Crystal	Symmetry	Method	Optical absorption per unit volume of a small spherical particle in water between 400 and 700 nm [μm²/μm³]	Optical absorption per unit volume of a small spherical particle in water between 700 and 1350 nm [μm²/μm³]
monoclinic Sc₄Rh₂In₅	P2/m	DFT (r2SCAN)	18	4.8
tetragonal Zn₄Al	I4/m	DFT (r2SCAN)	7.4	0.28
orthorhombic YAg₆Sn₆	Immm	DFT (r2SCAN)	13	3.3
orthorhombic Zr₂ZnGa₂	Fdd2	DFT (r2SCAN)	15	5.6
cubic YPd₄Ag	F4̄3m	DFT (r2SCAN)	18	5.0
monoclinic Ba₂In₃Ga	Cm	DFT (r2SCAN)	12	3.4
monoclinic Pd₅Cu₇	C2/m	DFT (r2SCAN)	20	4.7
CaAgAl3	I4mm	DFT (r2SCAN)	12	6.2
monoclinic IrCu₂Ga₈	C2/m	DFT (r2SCAN)	11	3.1
trigonal SrMgZn₂Ga₂	P3̄m1	DFT (r2SCAN)	12	6.1
tetragonal Zr₂VNi	P4/mmm	DFT (r2SCAN)	15	5.2
DyPdGa	Pnma	DFT (r2SCAN)	24	5.2
Sc4Ir2In5	P2/m	DFT (r2SCAN)	18	4.9
tetragonal Ca₂Au₄AlSi₃	P4̄m2	DFT (r2SCAN)	21	7.4
monoclinic Ag₂MgCl₅	C2/m	r2SCAN+rVV10	7.5	17
monoclinic V₉Ir	C2/m	DFT (r2SCAN)	10	4.2